Calculated properties

Formula, Space group, System, Functional, Result
CaPuCl6, R-3, -, r2SCAN+U, main component Vzz of the EFG tensor at Ca -0.185 ×10²¹ V/m²; EFG asymmetry parameter η at the Ca site 0.00; unsigned quadrupole coupling constant (QCC) of Ca 0.183 MHz; highest-frequency Ca NQR line 0.039 MHz; main component Vzz of the EFG tensor at Cl 6.89 ×10²¹ V/m²; EFG asymmetry parameter η at the Cl site 0.28
Ca2PtZn4Ge3, "P-4m2, No. 115", -, DFT-r2SCAN, reflectance at 450 nm 51 %; reflectance at 550 nm 48 %; reflectance at 633 nm 46 %; reflectance at 650 nm 44 %
SiCH2Cl3, "P21/c, No. 14", -, r2SCAN+rVV10, ⟨q_Bader⟩(Si) 2.96 e; ⟨q_Bader⟩(C) -0.77 e; ⟨q_Bader⟩(H) 0.06 e; ⟨q_Bader⟩(Cl) -0.77 e
CdAlBiTe, "R3m, No. 160", "neutral Al vacancy, Al-rich", r2SCAN+rVV10, defect formation energy 2.21 eV